First-principles data

| Crystal | Space group | Case | Method | Remark | Result |
|---|---|---|---|---|---|
| ordered Mg0.25Cd0.75Te | P-43m | Cd on the Te site (CdTe) | r2SCAN+rVV10 with HSE06 band edges | further charges may be stable | (2+/0) defect level above the top of the valence band 0.97 eV; (2+/0) defect level below the bottom of the conduction band 1.03 eV; (0/-) defect level above the top of the valence band 1.93 eV; (0/-) defect level below the bottom of the conduction band 0.07 eV |
| silver scandium sulfide (AgScS2) | R3m | - | HSE06+D3 | - | computed minimum direct band gap 2.94 eV; theoretical density 4.51 g/cm3; signed distance to the hull of all other phases (positive above) 21 meV atom⁻¹ |
| SnO2 (tin dioxide) | I4/m | - | r2SCAN meta-GGA | - | Bader volume averaged over Sn sites 10.3 Å^3; Bader volume averaged over O sites 15.1 Å^3 |
| C12H19NO7 | P21 | - | r2SCAN+rVV10 | - | energy above the hull (EAH) 210 meV atom⁻¹; cohesive energy 4.56 eV per atom; theoretical density 1.52 g/cm3 |
| zinc blende boron nitride | - | C-vacancy pair (CB–VN) | HSE06 hybrid DFT | C_B–v_N(-2) can rearrange into a lower defect; the host may rearrange around C_B–v_N(-2); C_B–v_N can rearrange into a lower defect; v_N can rearrange into a lower defect | binding energy of the complex (isolated defects minus complex) for C_B′ + V_N′ ⇌ (C_B–V_N)′′ 3.54 eV |
| AlN (aluminum nitride) | - | C-Ca pair (CN–CaAl) | r2SCAN meta-GGA | - | binding energy of the complex (isolated defects minus complex) for C_N^{×} + Ca_Al^{×} ⇌ (C_N–Ca_Al)^{×} 0.96 eV; binding energy of the complex (isolated defects minus complex) for C_N^{×} + Ca_Al′ ⇌ (C_N–Ca_Al)′ 0.69 eV; binding energy of the complex (isolated defects minus complex) for C_N′ + Ca_Al′ ⇌ (C_N–Ca_Al)′′ -0.88 eV |
| Ag4(SO4)Te | P213 | - | DD-r2SCANH with spin-orbit coupling | - | computed band-gap energy 2.08 eV |
| rubidium calcium zinc fluoride (Rb2CaZnF6) | Fm-3m | - | DFT-LDA | - | computed maximum bandgap in the neighbourhood of the Fermi energy 5.237 eV; computed energy gap between occupied and unoccupied states 5.237 eV |
| cerium iron chloride (CeFe2Cl8) | C2/m | - | r2SCAN+U+rVV10 shifted to the HSE06 gap | - | computed absorption onset relative to the band gap 0.09 eV; direct absorption onset at α = 10 μm⁻¹ 0.65 eV; α_dir(589 nm) 2.6 per μm; theoretical maximum power conversion efficiency of a 0.5 μm thick solar cell from direct absorption 7.6 % |
| TiO2 | I4/mmm | - | r2SCAN meta-GGA | - | splitting of the top two valence bands 0.47 eV |
| ScPS2Se2 | C2 | - | DFT (PBEsol) | - | transverse sound velocity v_t of the polycrystalline aggregate 2.101 km/s; Debye temperature derived from elastic moduli 241.7 K |
| La-Pt-Ga compound La3PtGa3 | C2/m | - | r2SCAN meta-GGA | - | V/N 25.5 Å^3/atom |
| Sr2Au6Pb | Fm-3m | - | PET-MAD-S 1.6 (machine-learned potential) | without LO-TO splitting | highest optical phonon frequency at Γ 139 1/cm |
| Hf-Ga-Al compound HfGaAl | Cmmm | - | r2SCAN meta-GGA | - | modulus of elasticity in shear 76.0 GPa; elastic modulus (E) 187 GPa; Poisson ratio (ν) 0.23; theoretical density 8.85 g/cm3; bulk modulus (K) 115 GPa; universal anisotropy factor A_U 0.11 |
| barium magnesium telluride (BaMgTe2) | R3m | - | MACE-MPA-0 (machine-learned potential) | - | softest optical mode frequency at q = 0 (negative if unstable) 63.85 1/cm |
| Mo-Pd-Pt compound MoPdPt6 | P4/mmm | - | r2SCAN meta-GGA | - | PDOS(E_F) of molybdenum 4d orbitals per eV per atom of Mo 1.06; PDOS(E_F) of palladium 4d orbitals per eV per atom of Pd 0.70; PDOS(E_F) of platinum 5d orbitals per eV per atom of Pt 0.80 |
| amorphous Sb17Te83 | - | - | r2SCAN+rVV10 | a learned potential made the glass | harmonic phonon specific heat at 500 K 0.196 kJ/(kg K); harmonic phonon specific heat at 600 K 0.196 kJ/(kg K) |
| radium gold americium selenide (RaAuAmSe3) | Cmcm | - | r2SCAN+rVV10 | - | resistivity–mean free path product along the worst axis 182 ×10⁻¹⁶ Ω m²; spin polarisation of the current 100 % |
| BaCl2·H2O | Pnma | - | r2SCAN meta-GGA | - | specific heat at constant volume at 298 K 0.498 kJ/(kg K) |
| diamond cubic Si | Fd-3m | In on Si's site next to interstitial Cr | HSE06 hybrid DFT | - | (+/0) defect level above the top of the valence band 0.33 eV; (+/0) defect level below the bottom of the conduction band 0.81 eV |
| junction between AlGaN (75% Al) and AlGaN (37.5% Al), (0001) orientation, at the in-plane lattice constant of AlN | - | - | HSE06 with spin–orbit coupling | this method failed a lab check: barrier for holes | valence band offset (Al0.75Ga0.25N relative to Al0.375Ga0.625N) -0.397 eV |
| LaInO3 | P63/mmc | (10-10) surface, ending in InO2 over La2O2, from the bulk band edges | r2SCAN meta-GGA | - | surface electron affinity 3.21 eV |
| thortveitite-type magnesium pyroarsenate | - | holes | r2SCAN with spin–orbit coupling | - | Seebeck coefficient (1e+18 cm⁻³ doping, 600 K) 777 uV/K; Seebeck coefficient (1e+19 cm⁻³ doping, 600 K) 578 uV/K; Seebeck coefficient (1e+20 cm⁻³ doping, 600 K) 382 uV/K; Seebeck coefficient (1e+21 cm⁻³ doping, 600 K) 195 uV/K |
| Cr3C2(100)/rhombohedral CuAlO2(01-12) stack | - | - | r2SCAN+rVV10 with HSE06 band edges | this method failed a lab check: a barrier's change between two metals on one substrate | n-type Schottky barrier 1.85 eV; p-type Schottky barrier 1.65 eV |